Simulation summary

Task: estimate the PBEsol+DMFT result for Ag1 Al3 Co2 (space group P4/mmm).
Answer: electronic heat capacity coefficient γ 10.314 mJ/(mol K²)